Computed values

Within GGA-PBEsol, AgSiF6 (P-1) is found to have a lowest Γ-point phonon frequency excluding acoustic modes (imaginary reported as negative) of 76.30 cm⁻¹.
Ga2NSb (P3m1) (at 5 GPa) was studied in GGA-PBEsol, where its lowest Γ-point phonon frequency excluding acoustic modes (imaginary reported as negative) equals 38.27 cm⁻¹.
FeNiS4 (P2_1/c) was studied in r²SCAN, where its principal component of the electric field gradient at the nickel site equals 2.09 ×10²¹ V/m², its EFG asymmetry parameter η at the Ni site equals 0.65, its Ni quadrupolar coupling magnitude equals 8.18 MHz, its highest Ni NQR frequency equals 4.37 MHz, its principal component of the electric field gradient at the iron site equals -2.58 ×10²¹ V/m² and its EFG asymmetry parameter η at the Fe site equals 0.28.
A (11-20) slab of BiAl2Sb (R3m) was studied in RPBE, where its N adsorption energy (RPBE) equals 0.69 eV.
Within r²SCAN+U, V2Ti3O9 (C2/c) is found to have an energy above the ground-state hull of 14 meV atom⁻¹ and a mass density of 4.45 g/cm^3. Experiment gives it a density of 4.48 g/cm³ (schreyerite).
HfSSe on WSe2 was studied in HSE06 with r²SCAN's spin-orbit shift, where its calculated energy gap of WSe2 equals 1.72 eV and its calculated energy gap of HfSSe equals 1.41 eV.
TaLaBa2O6 (R-3) (ε_biax = -2% in the (0001) plane) was studied in r²SCAN, where its lowest Γ-point phonon frequency excluding acoustic modes (imaginary reported as negative) equals -58.48 cm⁻¹, its relative permittivity εr (electronic contribution, averaged over directions) equals 4.316, its long-wavelength index of refraction (isotropic average) equals 2.077 and its birefringence (ne − no) equals -0.020.
Within HSE, ScZrRuPt (F-43m) (+2% biaxial strain in the (001) plane) is found to have a lowest Γ-point phonon frequency excluding acoustic modes (imaginary reported as negative) of 108.2 cm⁻¹.
Within HSE, CrBaCsCl6 (P312) is found to have a calculated band gap of 4.31 eV.
PdKPSe4 (I4/mcm) was studied in r²SCAN+rVV10, where its volume per atom equals 29.6 Å³ per atom.
Co3FeB4 (Pm) was studied in LDA, where its N(E) within ~0.2 eV of EF equals 0.593 states/eV per atom, its spin polarization near the Fermi level equals -42.66 % and its maximum spin magnetic moment on a single atom equals 0.721 μB.
Within r²SCAN+rVV10, C15H11BrO2S (P-1) is found to have a heat of formation of -0.07 eV atom⁻¹.
Within r²SCAN+rVV10, non-crystalline hafnium aluminum oxide (Al/(Hf+Al) = 0.37) (remark: a learned potential made the glass) is found to have an electronic dielectric constant of 3.91 and a static permittivity εs of 17.1.
a-Co-Ni-B (35 at.% Ni and 16 at.% B, balance Co) was studied in r²SCAN (remark: a learned potential made the glass), where its ρ equals 8.484 g/cm^3, its average number of nearest neighbors per atom equals 12.0, its average bond length d_avg equals 2.407 Å and its energy of formation ΔEf equals 0.0412 eV atom⁻¹.
raspite-type lead tungsten oxide (300 K) was studied in r²SCAN, where its phonon frequency at which cumulative κ_lat reaches 50% of the total equals 37 cm⁻¹ and its phonon frequency at which cumulative κ_lat reaches 90% of the total equals 344 cm⁻¹.
Within WC, TiZrSi2 (Pmmm) is found to have a calculated band gap of 0.00 eV.
NbRuAs (F-43m) was studied in GGA-PBEsol, where its arithmetic mean of the Voigt and Reuss shear moduli equals 71.30 GPa, its VRH-averaged elastic modulus E equals 191.3 GPa, its c11 equals 277.6 GPa, its c12 equals 162.6 GPa and its c44 equals 82.38 GPa.
Within r²SCAN+rVV10, Pd2Ge (10-10) [P-62m] deposited on Cu (111) [Fm-3m] is found to have an interfacial work of separation of 2.88 J m⁻², a minimum interfacial distance of 2.39 Å and a contact potential difference Φ(Pd2Ge) − Φ(Cu) of -0.157 eV.
Within r²SCAN, a (010) slab of La6SbTe3S2 (C2/m) (13.0 Å slab) is found to have a N(E) within ~0.2 eV of EF of 0.530 states/eV per atom.
Bi5Pd2Ba4 (P2/m) was studied in r²SCAN+rVV10, where its absorption cross section per particle volume (C_abs/V) for a small sphere immersed in water, 400 to 700 nm equals 17 μm²/μm³ and its absorption cross section per particle volume (C_abs/V) for a small sphere immersed in water, 700 to 1350 nm equals 5.6 μm²/μm³.
Ti4TaN3 (Cmcm) was studied in r²SCAN, where its net magnetization equals 0.00 μ_B/atom.
The (100) surface of Sc5Co4Ni4Si2 (I41/a) was studied in RPBE (remark: on the ScNi side of (100), next to Co, Ni and Sc), where its activation barrier Ea for N2(ads) dissociation calculated with the RPBE functional equals 0.60 eV and its RPBE dissociative adsorption energy of N2 (adjacent fragments) equals -2.54 eV.
Within HSE, a (10-11) slab of Pd3Ir2 (R-3m) (9.4 Å slab) is found to have an E_vac − EF of 5.04 eV.
Within derived from AMSET without the carriers' screening of phonons (r²SCAN's bands fitted to HSE06's, with spin-orbit coupling), and from the phonons' Boltzmann equation (r²SCAN+rVV10), TlBiTe2 (R3m) (temperature: 300) is found to have a figure of merit zT at 300 K and optimal hole doping, with κl from first principles of 0.37.